formula; space group; functional; result
ordered Hf₀.₅Ti₀.₅O₂; No. 7; PBEsol; "cell volume 128.0 Å³; number of atoms in the cell 12; volume per atom 10.67 Å³"
CuAu-I ordered InGaAs2; P-4m2; r2SCAN; "unit cell volume 102.2 Å³; number of atoms in the cell 4"
ordered Cd₀.₂₅Hg₀.₂₅Zn₀.₅S; No. 156; LDA; cell volume (8 atoms) 171.8 Å³
molybdenum nitride Mo₃N; No. 187; PBEsol; cell volume (Z = 1) 51.16 Å³
TaSe2; Cmce; rVV10; "unit cell volume 550.6 Å³; number of formula units Z 8; volume per atom 22.94 Å³"
Nb5Mn4Ru; P4/mmm; r2SCAN; "conventional cell volume 145.2 Å³; number of atoms in the cell 10"
Y₂C₃N₆; No. 167; PBEsol; "unit cell volume (hexagonal axes) 1057 Å³; number of formula units Z 6"
lanthanum niobate; No. 141; AM05; cell volume (24 atoms) 394.7 Å³
NaSc2S3; P-3m1; r2SCAN; cell volume V (6 atoms) 115.0 Å³
barium lead telluride BaPbTe₂; No. 160; LDA; "cell volume (hexagonal axes) 437.4 Å³; number of atoms in the cell 12; volume per atom 36.45 Å³"
Ga₂TeSe; No. 160; LDA; "unit cell volume (hexagonal axes) 312.9 Å³; number of formula units Z 3; volume per atom 26.08 Å³"
NaInTe2; I4/mcm; MACE-MPA-0 (machine-learned potential); "unit cell volume 518.6 Å³; number of formula units Z 4"